Simulation summary

mBJ predicts that SrMg2P2O8 (P-3) (remark: doubtful) has a hole effective mass (harmonic mean over directions) of 5.834 m0.
TASK predicts that CaBeSbH (P3m1) has a hole effective mass (harmonic mean over directions) of 0.278 m0.
GGA-PBEsol gives Zn4HgS2Te3 (Cm) a hole effective mass (harmonic mean over directions) of 0.391 m0.
r2SCAN+D3(BJ) gives P2Se3 (diphosphorus triselenide) (P-3m1) (remark: doubtful: the gap is so narrow that the bands may be inverted) a hole effective mass (harmonic mean over directions) of 0.332 m0.
DFT-LDA predicts that CsSrCO3F (P-6m2) (-2% (11-20) biaxial strain) (remark: doubtful) has a hole effective mass (harmonic mean over directions) of 2.041 m0.
MS-PBEl gives Ag2Al2S3Te (C2) (+0.8% [001] uniaxial strain) (remark: doubtful) a hole effective mass (harmonic mean over directions) of 1.328 m0.
r2SCAN meta-GGA predicts that RbCaBrI2 (P21/m) has a hole effective mass (harmonic mean over directions) of 2.004 m0.
GGA-PBEsol gives Cs2GaCl5 (I4mm) (remark: doubtful) a hole effective mass (harmonic mean over directions) of 2.611 m0.